DFT results

Y3Ag2In [P4/mmm] was studied in SOGGA, where its average volume per atom equals 23.7 A^3/atom.

Ag3Ga [Pm-3m] was studied in DFT-PBEsol, where its bulk modulus K equals 111 GPa.